Calculated properties

Bi2GeO5 (Cm), As substituting for O (site 3 of 4), 1 in 20 by DFT (LDA) => total spin magnetic moment of the cell 1 μB, largest atomic spin magnetic moment 0.765 μB